First-principles data

Task: estimate the r²SCAN with the gap of HSE06, with independent particles result for Ca3Be3Te2O12 in Ia-3d.
Answer: highest principal long-wave refractive index 1.82 and energy of the single oscillator that stands for its dispersion 11.6 eV